Computed values

formula  space group  method  result
WAu4  R-3m  HISS  volume of the unit cell (hexagonal axes, 15 atoms) 254.3 Å³
Sn3Se2Te  Immm  WC  volume of the unit cell (Z = 2) 344.5 Å³
CuPdAg4  C2/m  PET-MAD-S 1.6 (machine-learned potential)  volume of the unit cell (Z = 2) 192.7 Å³
Re2Ag  Fmmm  PET-OMAD-S (machine-learned potential)  volume of the unit cell 185.1 Å³; number of formula units Z 4
SC16 GaAs  Pa-3  PBE  volume of the unit cell 350.0 Å³; number of formula units Z 8; volume per atom 21.88 Å³
NaMnInF6  P4_2nm  r2SCAN+U  volume of the unit cell (Z = 2) 248.6 Å³
MgPtO3  C2/m  r2SCAN  volume of the unit cell (20 atoms) 232.8 Å³
ordered Cd0.5Hg0.5Se  R3m  PET-OMat-S (machine-learned potential)  volume of the unit cell (hexagonal axes, 12 atoms) 364.3 Å³
L10 PdAu  -  r2SCAN  volume of the unit cell (2 atoms) 32.32 Å³; volume per atom 16.16 Å³
MnFeCo3Ni2Pd  P-1  r2SCAN  volume of the unit cell (8 atoms) 95.17 Å³
Cd7ZnSeTe7  R3m  r2SCAN  volume of the unit cell (hexagonal axes) 1612 Å³; number of formula units Z 3
Na3Fe2O6  P1  r2SCAN  volume of the unit cell 123.5 Å³; number of atoms in the cell 11
CsCdSb  P6_3/mmc  r2SCAN+rVV10  volume of the unit cell (6 atoms) 238.1 Å³
Ca2AgBiS4  P2/m  PET-OMAD-S (machine-learned potential)  volume of the unit cell 176.4 Å³; number of atoms in the cell 8; volume per atom 22.05 Å³
K2PtCl6-type K2RuBr6  -  PBEsol  volume of the unit cell (Z = 4) 1050 Å³
ordered W0.5Mo0.5  P2_1/m  r2SCAN  volume of the unit cell (4 atoms) 63.13 Å³; volume per atom 15.78 Å³
Zr4AlGeC2  P-6m2  r2SCAN  volume of the unit cell 135.8 Å³; number of atoms in the cell 8; volume per atom 16.97 Å³
Kr  Fm-3m  HSE06+D3  volume of the unit cell (4 atoms) 223.8 Å³
C10H10Cl4N2Pt  C2/m  HSE06+D3(BJ)  volume of the unit cell (54 atoms) 620.2 Å³
C8H24N6NiO4  P-1  r2SCAN+rVV10  volume of the unit cell (43 atoms) 331.7 Å³
B2 HfRu  Pm-3m  r2SCAN  volume of the unit cell 33.74 Å³; number of formula units Z 1
ScAl3BN5  R3m  PBEsol  volume of the unit cell (hexagonal axes, 30 atoms) 308.7 Å³; volume per atom 10.29 Å³
BaFeO2F  P4/mmm  r2SCAN  volume of the unit cell 65.95 Å³; number of atoms in the cell 5; volume per atom 13.19 Å³
Cs3P2Br7Cl2  Cm  PBEsol  volume of the unit cell (28 atoms) 886.5 Å³